r2SCAN run on NaRaCuF6 (space group P312) finished: E_hull = 8 meV/atom, cohesive energy = 4.12 eV per atom, theoretical density = 4.75 g/cc, E_form (SOC) = -2.814 eV per atom
r²SCAN + spin-orbit coupling run on NaHoS2 (space group R-3m), holes finished: peak τ-scaled power factor σS²/τ at room temperature = 14 ×10¹⁰ W/(m K² s), peak τ-scaled power factor σS²/τ at 600 K = 37 ×10¹⁰ W/(m K² s), peak τ-scaled power factor σS²/τ at 900 K = 59 ×10¹⁰ W/(m K² s)
r²SCAN+rVV10 run on CsSbH2Cl8 (space group P-1, triclinic) finished: effective hole mass m_h along the reciprocal axis a* = 3.3 m_0, hole effective mass at 15° from [011] = 9.2 m_0, hole effective mass at 2° from [01−1] = 14 m_0
r2SCAN run on gamma-P3N5 (space group Imm2, orthorhombic) finished: C11 = 882 GPa, C12 = 12.9 GPa, C13 = 27.6 GPa, C22 = 298 GPa, C23 = 38.7 GPa, C33 = 192 GPa
r2SCAN run on Nb3O8 (space group Pmma, orthorhombic) finished: Nb 4d projected DOS at the Fermi level (states/eV per Nb atom) = 0.005, O 2p projected DOS at the Fermi level (states/eV per O atom) = 0.29
r²SCAN+rVV10 with HSE06 band edges run on I-42m Zr3GeO8(001) on P42/nmc ZrO2(001) finished: hole barrier from Zr3GeO8 into ZrO2 = 0.0441 eV, electron barrier from ZrO2 into Zr3GeO8 = 0.0671 eV
r²SCAN+rVV10 shifted to the HSE06 gap run on NiPS (space group Pbcn, orthorhombic) finished: calculated absorption onset relative to the band gap = 0.30 eV, lowest photon energy with direct absorption coefficient α_dir ≥ 10 μm⁻¹ = 2.55 eV, coefficient of direct absorption for 589 nm light = 0.35 per μm, photovoltaic efficiency limit of a 0.5 μm film from direct optical transitions = 16.2 %
LDA run on ReWS3Se (space group P3m1, trigonal) finished: electronic density of states near the Fermi level (within about 0.2 eV) = 0.387 states/eV per atom
LDA run on cubic perovskite CaNbO3 (space group Pm-3m) finished: electronic density of states near the Fermi level (within about 0.4 eV) = 0.242 states/eV per atom
r²SCAN+rVV10 with HSE06 band edges run on monolayer antimonene stacked on monolayer MoSi2N4 finished: electron barrier from MoSi2N4 into antimonene = 0.223 eV
PET-MAD-S 1.6 (machine-learned potential) run on NbRhPtCu (space group I-4m2, tetragonal) (remark: without LO-TO splitting) finished: ω_max(Γ) = 197 cm-1
PBEsol run on Ca2Al2Ga2SnGe (space group Cmmm, orthorhombic), 1/1 superlattice finished: ΔH_f = -0.29 eV per atom
r²SCAN+U run on FeSnSbO6 (space group P42nm, tetragonal) finished: conduction-band density-of-states effective mass = 9.6 m_0, N_C (300 K) = 7.4e+20 cm⁻³, energy offset of the next same-spin conduction band = 0.00 eV, valence-band hole effective mass = 1.7 m_0, valence band DOS mass = 1.6 m_0, effective density of states in the valence band at room temperature = 5.2e+19 cm⁻³
r2SCAN run on Ta2CoRh (space group P4/mmm, tetragonal) finished: N(E_F) = 0.62 per eV per atom
PBEsol+SOC run on Zr2MnHg (space group P4/mmm, tetragonal), under an applied pressure of 7.5 GPa finished: electronic density of states near the Fermi level (within about 0.2 eV) = 0.816 states/eV per atom
r2SCAN run on interfacial La occupying the Ni site in the NiSi0.5Ge0.5(10-1)/Si0.5Ge0.5(111) junction, 0.94×10¹⁴ cm⁻² (remark: another sort of site lies lower; an idealized interface; this method failed its lab check) finished: segregation energy E_seg from the NiSi0.5Ge0.5 interior = -4.23 eV, electron barrier change due to interface doping, Φ_Bn(doped) − Φ_Bn(clean) = -0.01 eV